{"formula": "Nb2CrCo", "sg": "P4/mmm", "xc": "PBEsol", "unit cell volume (4 atoms) [Å³]": 56.21}
{"formula": "HgCd3S2Se2", "sg": "Pmm2", "xc": "r2SCAN", "unit cell volume [Å³]": 218.6, "number of atoms in the cell": 8, "volume per atom [Å³]": 27.32}
{"formula": "Ta6CN5", "sg": "Amm2, no. 38", "xc": "r2SCAN+SOC", "unit cell volume (24 atoms) [Å³]": 275.1}
{"formula": "MnCu2NaBr6", "sg": "C2/c, no. 15", "xc": "r2SCAN+U+rVV10", "unit cell volume (Z = 4) [Å³]": 1025}
{"formula": "W2S5O", "sg": "I4/mmm, no. 139", "xc": "PBEsol", "unit cell volume (16 atoms) [Å³]": 362.6}
{"formula": "Ag3RhCa4", "sg": "R-3m, no. 166", "xc": "PBEsol", "unit cell volume (hexagonal axes) [Å³]": 545.7, "number of formula units Z": 3}
{"formula": "wurtzite BeS", "sg": "P63mc", "xc": "mBEEF", "unit cell volume (4 atoms) [Å³]": 57.50}
{"formula": "RhLaSi", "sg": "P4/nmm, no. 129", "xc": "PBEsol", "unit cell volume (6 atoms) [Å³]": 122.6}
{"formula": "PtI2", "sg": "C2/m, no. 12", "xc": "r2SCAN+D4", "unit cell volume (Z = 2) [Å³]": 208.7, "volume per atom [Å³]": 34.78}
{"formula": "Mo5Ta3", "sg": "Cmmm, no. 65", "xc": "EAM (force field)", "unit cell volume (16 atoms) [Å³]": 262.5}
{"formula": "SnLi2O3", "sg": "C2/c, no. 15", "xc": "r2SCAN", "unit cell volume (Z = 4) [Å³]": 232.8}
{"formula": "Mo4S2Se5Te", "sg": "P3m1, no. 156", "xc": "r2SCAN+rVV10", "unit cell volume (12 atoms) [Å³]": 245.8, "volume per atom [Å³]": 20.48}